Computed values

At the r²SCAN level, ErCu4Cd in F-43m shows a modulus of elasticity in shear of 56.1 GPa, an E-modulus of 145 GPa, a ν of 0.30, a density of 9.88 g cm⁻³, a bulk modulus (K) of 118 GPa and a universal anisotropy factor AU of 0.12. At the r2SCAN+U level, MnSb2O6Te in C2/c shows a manganese 3d occupation number per atom of 5.1, a mean energy of the filled manganese 3d states measured from the valence band edge of -2.88 eV, an antimony 5s occupation number per atom of 1.6, a mean energy of the filled antimony 5s states measured from the valence band edge of -6.91 eV, an antimony 5p occupation number per atom of 1.5 and a mean energy of the filled antimony 5p states measured from the valence band edge of -4.21 eV.